* AcRuGe2 in Cmcm, (010) face: the study of adsorption in BEEF-vdW (on RPBE's structures) σ(E_ads) of CO from the BEEF-vdW ensemble 0.16 eV